First-principles data

Task: estimate the B3PW91 result for TlLaIn2Cl6 [R3].
Answer: unit cell volume (hexagonal axes, 30 atoms) 1132 Å³

Task: estimate the r2SCAN+rVV10 result for GdNiZnGa3 [Pmma].
Answer: unit cell volume (Z = 2) 196.4 Å³ and volume per atom 16.37 Å³

Q: What does r²SCAN give for Gd2Ni2Si5Ge [Amm2]?
A: The unit cell volume (20 atoms) is 323.5 Å³.

Q: What does PBEsol give for MgS [F-43m]?
A: The unit cell volume is 180.4 Å³ and the number of atoms in the cell is 8.